1. BaYF5 (space group C2/c): r²SCAN elastic stiffness constant C11 136 GPa, elastic stiffness constant C12 50.5 GPa, elastic stiffness constant C13 67.3 GPa, elastic stiffness constant C22 129 GPa, elastic stiffness constant C23 51.6 GPa, elastic stiffness constant C33 106 GPa
2. Ca2AuAl (space group P21/m): r²SCAN V/N 27 A^3/atom
3. IrCo₆Ni₅ (space group Cmmm), neutral Ni-on-Co antisite (Ni_Co) (next to 4 Co, 2 Ir and 6 Ni), 36-atom cell, from the pure elements: N12 (remark: doubtful: it includes the strain energy of another functional's geometry) energy of formation 0.0 eV
4. MgCoRh₂ (space group P4/mmm): r2SCAN + SOC Co orbital moment for magnetization along the c axis 0.066 Bohr magnetons, Co orbital moment for magnetization along [110] 0.068 Bohr magnetons